{"compound": "F7FePdTl2", "space_group": "#74", "method": "PBE+U", "volume of the conventional unit cell (44 atoms) [Å³]": 749.8, "volume per atom [Å³]": 17.04}
{"compound": "AgCuLi", "space_group": "#156", "method": "r²SCAN+D3(BJ)", "cell volume V [Å³]": 42.11, "number of formula units Z": 1, "volume per atom [Å³]": 14.04}
{"compound": "LaNb3O9", "space_group": "#12", "method": "HSE06 hybrid DFT", "unit cell volume (Z = 4) [Å³]": 725.9}
{"compound": "Ca2SnO4", "space_group": "I4/mmm", "method": "mBEEF", "unit-cell volume [Å³]": 195.5, "number of atoms in the cell": 14}
{"compound": "Al2GaN6Y3", "space_group": "#156", "method": "MACE-MPA-0 (machine-learned potential)", "volume of the unit cell [Å³]": 175.5, "number of atoms in the cell": 12, "volume per atom [Å³]": 14.62}
{"compound": "copper (Cu)", "space_group": "#225", "method": "DFT-LDA", "conventional cell volume (4 atoms) [Å³]": 43.60, "volume per atom [Å³]": 10.90}
{"compound": "MnCoPt6Ni6", "space_group": "Cm", "method": "DFT (PBEsol)", "unit cell volume (28 atoms) [Å³]": 360.5}
{"compound": "C17H16Br2N2O2Zn", "space_group": "#2", "method": "r²SCAN+rVV10", "cell volume V (80 atoms) [Å³]": 808.0, "volume per atom [Å³]": 10.10}